First-principles data

formula  space group  theory  remark  result
tetragonal CrFe4Ir4  I4/mmm  GGA-PBEsol  doubtful  volume of the unit cell (Z = 2) 223.0 Å³; volume per atom 12.39 Å³
cubic Ni3RhAl4  Im-3m  GGA-PBEsol  -  unit cell volume 195.0 Å³; number of formula units Z 2; volume per atom 12.19 Å³
triclinic C11H20N2O3  P1  PET-OMAD-S+D3(BJ) (machine-learned potential)  -  cell volume V (Z = 1) 288.6 Å³
fcc Tc  -  rev-vdW-DF2  -  unit cell volume (4 atoms) 57.49 Å³
hexagonal ZrWN2  P-6m2  GGA-PBE  -  unit cell volume (Z = 1) 45.13 Å³; volume per atom 11.28 Å³
SnNbI6  C2/m  r2SCAN+rVV10  -  volume of the conventional unit cell (16 atoms) 666.9 Å³
cubic HfPd4Au  F-43m  r²SCAN  -  unit-cell volume (24 atoms) 393.4 Å³
orthorhombic Li3NbS2Se2  Cmm2  GGA-PBEsol  -  unit cell volume 454.1 Å³; number of atoms in the cell 16
10H-SiC  P3m1  HSE  -  unit cell volume (Z = 10) 205.6 Å³
triclinic NaAlP2Se3S3  P1  HSE06+D3  -  cell volume (10 atoms) 228.8 Å³
rhombohedral Ti2CoAl3  R-3m  GGA-PBEsol  -  volume of the conventional unit cell (hexagonal axes, Z = 3) 259.9 Å³
MoMnFeGa  F-43m  GGA-PBEsol  -  volume of the unit cell 194.5 Å³; number of atoms in the cell 16
orthorhombic BaNiRuGe2  F222  vdW-DF3-opt1  -  unit cell volume (20 atoms) 402.7 Å³
monoclinic ordered Mg0.5Hg0.5Se  Cm  MACE-MPA-0 (machine-learned potential)  -  cell volume (16 atoms) 464.8 Å³
rhombohedral NaLaTe2  R-3m  PBEsol+D3(BJ)  -  unit cell volume (hexagonal axes, 12 atoms) 376.3 Å³; volume per atom 31.36 Å³
orthorhombic Li2Pt5Si3  Cmc21  r²SCAN  -  unit cell volume 582.8 Å³; number of formula units Z 4
cubic Mo3Sb  Pm-3n  HSE  -  volume of the unit cell (Z = 2) 129.7 Å³
cubic CaLaFe2O6  Fm-3m  GGA-PBE  -  volume of the conventional unit cell 445.9 Å³; number of formula units Z 4
cubic MoAl12  Im-3  MACE-MPA-0 (machine-learned potential)  -  cell volume V (26 atoms) 427.2 Å³
orthorhombic W3VS6Te2  Imm2  r2SCAN+D3(BJ)  -  cell volume 470.3 Å³; number of formula units Z 2
monoclinic Ag4CuAl3  P2/m  MACE-MPA-0 (machine-learned potential)  -  conventional cell volume (8 atoms) 128.5 Å³; volume per atom 16.06 Å³
A15 W  -  PET-OMat-S (machine-learned potential)  -  unit cell volume 131.4 Å³; number of atoms in the cell 8
orthorhombic BaY2ZnO5  Pnma  GGA-PBEsol  -  unit-cell volume (36 atoms) 487.8 Å³
orthorhombic Al3PAs2  Imm2  GFN1-xTB (tight binding)  -  cell volume (Z = 2) 258.0 Å³; volume per atom 21.50 Å³
orthorhombic Rb2Au2SeS  Amm2  r²SCAN  -  unit-cell volume 379.3 Å³; number of formula units Z 2
TiCo2Ni  Cmmm  r²SCAN  doubtful  cell volume 92.50 Å³; number of atoms in the cell 8; volume per atom 11.56 Å³
monoclinic Ge2BiSbSe5  Cm  HSE  -  cell volume (18 atoms) 493.1 Å³
PaUAs4  Pmma  r²SCAN  -  unit cell volume (12 atoms) 264.2 Å³
orthorhombic VZn  Cmme  r²SCAN  -  unit cell volume (8 atoms) 108.0 Å³; volume per atom 13.50 Å³
AlN  -  r²SCAN  -  unit cell volume (4 atoms) 41.54 Å³
hexagonal Ti2Pb2C  P63/mmc  GGA-PBE  -  cell volume V 195.6 Å³; number of formula units Z 2
hexagonal CaMgOS  P63mc  GGA-PBEsol  -  unit cell volume 142.7 Å³; number of atoms in the cell 8; volume per atom 17.84 Å³